Li2MgPaTe4 (space group P2/m)
functional: r²SCAN+rVV10
calculated Eg: 0.07 eV

La2Se4Zn (space group Fd-3m)
functional: r²SCAN and r²SCAN+rVV10
highest infrared-active longitudinal optical mode frequency: 215 1/cm

Hf2Se10V2Zr (space group C2/m), nanosheet, 1 monolayer
functional: r²SCAN+D3(BJ)
density of states N(E) averaged over approximately EF ± 0.2 eV: 0.273 states/eV per atom
spin polarization near EF: 61.18 %
maximum spin magnetic moment on a single atom: 1.456 Bohr magnetons

Ta2Mo (space group Fmmm)
functional: GGA-PBEsol
electron-phonon resistivity at 300 K: 8.8 μΩ cm